Computed values

r2SCAN+rVV10 run on Pb₅Bi₃ (No. 65) finished: unit cell volume (16 atoms) = 493.9 Å³